Pnma Cd2GeAs4(001) on C2/c LuNbO4(010) by r2SCAN+rVV10 → interface separation energy 0.445 J m-2, minimum atom–atom distance between film and substrate 3.03 angstrom, dipole potential step across the interface -0.525 eV
AlGaN (Al fraction 0.5)/InAlN (In fraction 0.0625) heterojunction on a (0001) AlN substrate by HSE06 + spin-orbit coupling → conduction band lineup (In$_{0.0625}$Al$_{0.9375}$N measured from Al$_{0.5}$Ga$_{0.5}$N) 0.350 eV, computed E$_g$(Al$_{0.5}$Ga$_{0.5}$N) 4.367 eV, computed E$_g$(In$_{0.0625}$Al$_{0.9375}$N) 4.974 eV
rhombohedral CoPdF$_6$ in R-3, No. 148 by r2SCAN+U → width of the fully spin-polarized energy window below the VBM 0.62 eV, opposite-spin conduction band edge above the CBM 0.03 eV
cubic NiPtCuZn in F-43m, No. 216 by r2SCAN meta-GGA → total DOS at the Fermi energy calculated with SOC 0.21 per eV per atom, E$_{coh}$ with spin-orbit coupling 4.02 eV/atom